Calculated properties

| crystal | symmetry | system | functional | remark | result |
|---|---|---|---|---|---|
| LaZn | Pm-3m | - | AM05 | - | density of states within about 0.2 eV of the Fermi level 1.019 states/eV per atom; mean Fermi velocity 4.210 10⁵ m/s |
| Er7FeI12 | R-3 | (10-10) surface | r²SCAN | - | surface energy 0.12 J/m² |
| C<sub>30</sub>H<sub>12</sub>S<sub>4</sub> | P-1 | - | LDA | doubtful | hole mass (harmonic mean over directions) 6.707 m_e |
| Ba<sub>7</sub>MnFe<sub>6</sub>F<sub>34</sub> | C2/m | - | r2SCAN+U | - | energy above hull 0.0 meV/atom; density 4.52 g/cm³ |
| Zr<sub>2</sub>CuZn<sub>3</sub> | P6<sub>3</sub>/mmc | - | r²SCAN | - | energy of formation -0.31 eV per atom |
| ordered Na<sub>0.5</sub>Li<sub>0.5</sub>AuF<sub>4</sub> | C2/m | +1.2% biaxial strain in the (001) plane | PBE0 | - | lowest optical phonon at the zone centre (negative if imaginary) -94.20 cm⁻¹ |
| Sb<sub>4</sub>O<sub>4</sub>(SO<sub>4</sub>)(OH)<sub>2</sub> | Pca2<sub>1</sub> | - | r²SCAN | - | calculated least direct gap 3.92 eV; calculated band gap with spin-orbit coupling 3.88 eV |
| Fe<sub>2</sub>NiPt<sub>4</sub>Cu | P4mm | - | r2SCAN + spin-orbit coupling | - | spin magnetisation 0.94 T |
| Ti<sub>6</sub>Ga<sub>2</sub>C | P4/mmm | - | r²SCAN | metallic, and in good metals electrons carry most of the heat | bulk over shear modulus 1.68; longitudinal sound speed 6.77 km/s; transverse sound speed 3.90 km/s; mean sound speed 4.33 km/s; Debye temperature 520 K; minimum lattice thermal conductivity 1.3 W/(m K) |
| CdCN2 | R-3m | V substituting for Cd, 12.5% V | PBEsol+DMFT | - | largest lasting moment of a d shell in the paramagnet 2.969 μB; largest instantaneous moment of a d shell 3.066 μB |
| low-cristobalite AlPO4 | C2221 | - | r²SCAN | - | largest shear thickness coupling k2 3.7 %; largest clamped film e31f 0.27 C/m²; largest harvesting figure 2.2 GPa |
| Ba<sub>4</sub>SnF<sub>10</sub> | I4/m | - | r²SCAN | - | elastic constant (C16) 0.5 GPa |
| In0.9375Ga0.0625As0.3125Sb0.6875/In0.6875Ga0.3125As0.25Sb0.75 on In0.375Al0.625Sb(110) | - | - | HSE06 + spin-orbit coupling | a layer has next to no gap | hole barrier from the first layer into the second 0.010 eV |
| VC | P63/mmc | started as NiAs type | PBEsol+DMFT | - | largest lasting moment of a d shell in the paramagnet 0.226 μB; largest instantaneous moment of a d shell 1.723 μB; mass enhancement of the quasiparticles 1.259 |
| RbGdBeTe<sub>3</sub> | Cmcm | - | r2SCAN+rVV10 | - | energy above hull 44 meV/atom; cohesive energy 3.95 eV/atom; density 5.28 g/cm³; formation energy with spin-orbit coupling -1.190 eV/atom |
| HgZn3Sb8 | P21 | - | r2SCAN+rVV10 | - | density 5.99 g/cm³; energy above competing phases 36 meV/atom; cohesive energy 2.35 eV/atom |